Computed values

[PBEsol+DMFT] Mn2N (space group Pnnm, orthorhombic): theoretical Eg = 0.00 eV
[r2SCAN+U] Co3CrLi3O8 (space group C2/m, monoclinic): theoretical Eg = 0.58 eV